Computed values

r²SCAN+D4 gives triclinic Ga₄O₃(AsO₄)₂ [P1] a magnetic moment per atom of 0.00 μ_B/atom. r2SCAN gives rhombohedral Li₂PaRuO₆ [R3̄] a magnetic moment per atom of 0.00 μ_B/atom.